Simulation summary

When KGeBS4 in P21 is calculated with r2SCAN, the hull distance is 0.0 meV atom⁻¹, the atomization energy per atom is 4.02 eV/atom and the D_calc is 2.51 g/cc.
Experiment gives RuTe2 (pyrite type, Pa-3) a formation enthalpy of -179 kJ/mol (298 K). Experiment gives RuTe2 (pyrite, Pa-3) a density of 9.066 g/cm³. When marcasite-type RuTe2 in Pnnm is calculated with r2SCAN, the hull distance is 0.0 meV atom⁻¹, the atomization energy per atom is 4.01 eV/atom, the D_calc is 8.53 g/cc and the energy of formation including the spin-orbit interaction is -0.387 eV/atom.
We ran r2SCAN on RbCuZrSe2S in Cmcm and found that its hull distance is 0.0 meV atom⁻¹, its atomization energy per atom is 4.45 eV/atom and its D_calc is 4.90 g/cc.
We ran r²SCAN+rVV10 on Na6BaBr8 in Fm-3m and found that its hull distance is 66 meV atom⁻¹, its atomization energy per atom is 3.28 eV/atom and its D_calc is 3.52 g/cc.
As measured, Na3BP2O8 (C2/c) has a density of 2.72 g/cm³ (monoclinic, X-ray density). We ran r2SCAN on Na3BP2O8 in C2/c and found that its hull distance is 0.0 meV atom⁻¹, its atomization energy per atom is 5.25 eV/atom and its D_calc is 2.74 g/cc.
As measured, V3O7 (C2/c) has a density of 3.58 g/cm³. When V3O7 in Pmmn is calculated with r²SCAN+U+rVV10, the hull distance is 43 meV atom⁻¹ and the D_calc is 3.65 g/cc.
We ran r²SCAN+rVV10 on Ta3TeI4Cl3 in P3m1 and found that its hull distance is 6 meV atom⁻¹, its atomization energy per atom is 4.32 eV/atom, its D_calc is 6.63 g/cc and its energy of formation including the spin-orbit interaction is -0.922 eV/atom.
We ran r2SCAN on CeCrN2H in P4/mmm and found that its hull distance is 14 meV atom⁻¹, its atomization energy per atom is 4.93 eV/atom and its D_calc is 7.13 g/cc.
We ran r²SCAN+rVV10 on Rb2Cd2Po2S in C2/m and found that its hull distance is 0.0 meV atom⁻¹, its atomization energy per atom is 2.61 eV/atom, its D_calc is 5.61 g/cc and its energy of formation including the spin-orbit interaction is -0.810 eV/atom.
When CsNpOsO6 in Imma is calculated with r2SCAN, the hull distance is 0.0 meV atom⁻¹, the atomization energy per atom is 5.57 eV/atom, the D_calc is 7.30 g/cc and the energy of formation including the spin-orbit interaction is -2.245 eV/atom.
We ran r²SCAN+U on Zr11VO24 in Pmm2 and found that its hull distance is 41 meV atom⁻¹ and its D_calc is 5.92 g/cc.
When InRhPuO6 in P-31c is calculated with r²SCAN+U, the hull distance is 151 meV atom⁻¹ and the D_calc is 8.29 g/cc.